Crystal & Symmetry & Theory & Result \\
\hline
hexagonal Ge₃Sc₁₀Te₃ & P6̄2m & r²SCAN & mean Bader basin volume (Sc) 14.0 Å³; mean Bader basin volume (Ge) 32.6 Å³; mean Bader basin volume (Te) 34.5 Å³ \\
orthorhombic ordered Ba₀.₅Sr₀.₅Pt & Amm2 & r²SCAN & mean Bader basin volume (Ba) 26.6 Å³; mean Bader basin volume (Sr) 20.0 Å³; mean Bader basin volume (Pt) 32.7 Å³ \\